1. In<sub>3</sub>TlP<sub>4</sub> (space group P-43m, no. 215), temperature: 300, mass of: Tl, mass: 114.8: Boltzmann equation in r²SCAN+rVV10, with Tl's mass set to 114.8 share of κ<sub>lat</sub> due to interband phonon tunnelling at 300 K (r2SCAN, Boltzmann equation, mass substitution on one element) 0.62 %, four-phonon scattering fraction for heat-carrying modes at 300 K from the Boltzmann transport equation with r2SCAN and an altered atomic mass for one element 34.5 %, phonon MFP at 50% κ<sub>L</sub> accumulation at 300 K from the r2SCAN BTE with the atomic mass of one element modified 406.8 nm, κ<sub>L</sub> along a at 300 K (BTE, r2SCAN, one element's mass modified) 33.91 W m-1 K-1, b-direction κ<sub>ph</sub> at 300 K from the Peierls–Boltzmann equation at the r²SCAN level, with one element assigned a different atomic mass 33.91 W m-1 K-1, lattice thermal conductivity along the c axis at 300 K (BTE, r2SCAN, one element's mass modified) 33.91 W m-1 K-1
2. In2CS (space group I-42d), temperature: 300, mass of: S, mass: 127.6: Boltzmann equation in r²SCAN, with S's mass set to 127.6 share of κ<sub>lat</sub> due to interband phonon tunnelling at 300 K (r2SCAN, Boltzmann equation, mass substitution on one element) 0.94 %, four-phonon scattering fraction for heat-carrying modes at 300 K from the Boltzmann transport equation with r2SCAN and an altered atomic mass for one element 8.9 %, phonon MFP at 50% κ<sub>L</sub> accumulation at 300 K from the r2SCAN BTE with the atomic mass of one element modified 122.7 nm, κ<sub>L</sub> along a at 300 K (BTE, r2SCAN, one element's mass modified) 11.72 W m-1 K-1, b-direction κ<sub>ph</sub> at 300 K from the Peierls–Boltzmann equation at the r²SCAN level, with one element assigned a different atomic mass 11.72 W m-1 K-1, lattice thermal conductivity along the c axis at 300 K (BTE, r2SCAN, one element's mass modified) 12.49 W m-1 K-1
3. SnGa<sub>2</sub>ZnN<sub>4</sub> (space group I-42m, no. 121), temperature: 300, mass of: N, mass: 31.0: Boltzmann equation in r²SCAN, with N's mass set to 31 share of κ<sub>lat</sub> due to interband phonon tunnelling at 300 K (r2SCAN, Boltzmann equation, mass substitution on one element) 0.41 %, four-phonon scattering fraction for heat-carrying modes at 300 K from the Boltzmann transport equation with r2SCAN and an altered atomic mass for one element 3.9 %, phonon MFP at 50% κ<sub>L</sub> accumulation at 300 K from the r2SCAN BTE with the atomic mass of one element modified 267.0 nm, κ<sub>L</sub> along a at 300 K (BTE, r2SCAN, one element's mass modified) 55.35 W m-1 K-1, b-direction κ<sub>ph</sub> at 300 K from the Peierls–Boltzmann equation at the r²SCAN level, with one element assigned a different atomic mass 55.35 W m-1 K-1, lattice thermal conductivity along the c axis at 300 K (BTE, r2SCAN, one element's mass modified) 58.96 W m-1 K-1
4. TlK<sub>2</sub>AsTe<sub>3</sub> (space group P2<sub>1</sub>3, no. 198), temperature: 300, mass of: K, mass: 132.9: Boltzmann equation in r²SCAN+rVV10, with K's mass set to 132.9 share of κ<sub>lat</sub> due to interband phonon tunnelling at 300 K (r2SCAN, Boltzmann equation, mass substitution on one element) 37.21 %, four-phonon scattering fraction for heat-carrying modes at 300 K from the Boltzmann transport equation with r2SCAN and an altered atomic mass for one element 10.0 %, phonon MFP at 50% κ<sub>L</sub> accumulation at 300 K from the r2SCAN BTE with the atomic mass of one element modified 12.1 nm, κ<sub>L</sub> along a at 300 K (BTE, r2SCAN, one element's mass modified) 0.31 W m-1 K-1, b-direction κ<sub>ph</sub> at 300 K from the Peierls–Boltzmann equation at the r²SCAN level, with one element assigned a different atomic mass 0.31 W m-1 K-1, lattice thermal conductivity along the c axis at 300 K (BTE, r2SCAN, one element's mass modified) 0.31 W m-1 K-1